We ran r2SCAN+rVV10 shifted to the HSE06 gap on CrZn<sub>2</sub>Cs<sub>2</sub>Te<sub>4</sub> (space group C2/m, no. 12) and found that its theoretical onset above band gap is 0.55 eV, its onset of direct absorption at 10 per μm is 3.06 eV, its direct absorption at 589 nm is 0.00 per μm and its efficiency of an ideal solar cell 0.5 μm thick by direct absorption is 8.1 %. When CaZnPI (space group R-3m) is calculated with r2SCAN+rVV10 shifted to the HSE06 gap, the theoretical onset above band gap is 0.65 eV, the onset of direct absorption at 10 per μm is 3.27 eV, the direct absorption at 589 nm is 0.017 per μm and the efficiency of an ideal solar cell 0.5 μm thick by direct absorption is 8.3 %. When Pu<sub>2</sub>CeNa<sub>3</sub>Se<sub>6</sub> (space group C2/m, no. 12) is calculated with r2SCAN+rVV10 shifted to the HSE06 gap, the theoretical onset above band gap is 0.00 eV, the onset of direct absorption at 10 per μm is 4.18 eV, the direct absorption at 589 nm is 0.00 per μm and the efficiency of an ideal solar cell 0.5 μm thick by direct absorption is 7.4 %. When PtBi<sub>2</sub>SrO<sub>6</sub> (space group R3, no. 146) is calculated with r2SCAN shifted to the HSE06 gap, the theoretical onset above band gap is 0.07 eV, the onset of direct absorption at 10 per μm is 3.20 eV, the direct absorption at 589 nm is 0.00 per μm and the efficiency of an ideal solar cell 0.5 μm thick by direct absorption is 8.9 %. We ran r2SCAN shifted to the HSE06 gap on HfCu<sub>2</sub>Li<sub>2</sub>S<sub>4</sub> (space group C2/m, no. 12) and found that its theoretical onset above band gap is 0.47 eV, its onset of direct absorption at 10 per μm is 2.87 eV, its direct absorption at 589 nm is 3.1 per μm and its efficiency of an ideal solar cell 0.5 μm thick by direct absorption is 20.2 %. When OsKCl<sub>6</sub> (space group C2/c, no. 15) is calculated with r2SCAN+rVV10 shifted to the HSE06 gap, the theoretical onset above band gap is 0.10 eV, the onset of direct absorption at 10 per μm is 2.46 eV, the direct absorption at 589 nm is 0.00 per μm and the efficiency of an ideal solar cell 0.5 μm thick by direct absorption is 16.0 %. We ran r2SCAN shifted to the HSE06 gap + SOC on PuAcLiO<sub>6</sub> (space group P312, no. 149) and found that its theoretical onset above band gap is 0.02 eV, its onset of direct absorption at 10 per μm is 1.96 eV, its direct absorption at 589 nm is 13 per μm and its efficiency of an ideal solar cell 0.5 μm thick by direct absorption is 24.5 %.